Q: What does r2SCAN give for PrCdZnFeO6 (P2_1)?
A: The formation energy is -1.95 eV per atom.

Q: What does r2SCAN give for Ge5S4Te (I-4m2)?
A: The formation energy is 0.10 eV per atom.

Q: What does r2SCAN give for Ba2VO4Cl (Pbcm)?
A: The formation energy is -3.12 eV per atom.

Task: estimate the r2SCAN result for HfPt6Zn5 (Cmmm).
Answer: formation energy -0.74 eV per atom

Task: estimate the r2SCAN result for WNi5Cu2 (I4/mmm).
Answer: formation energy -0.01 eV per atom

Task: estimate the r²SCAN+rVV10 result for CsTlGeOSe2 (C2/m).
Answer: formation energy -1.09 eV per atom

Task: estimate the r2SCAN result for magnesium orthosilicate (Mg2SiO4) (Imma).
Answer: formation energy -2.92 eV per atom
Experimentally, Mg2SiO4 (Pnma) has a formation enthalpy of -2176.9 kJ/mol (single crystal, 298.15 K, HF solution calorimetry).

Q: What does LDA give for InGa3SbAs3 (Amm2) (remark: doubtful: it includes the strain energy of another functional's geometry)?
A: The formation energy is -0.22 eV per atom.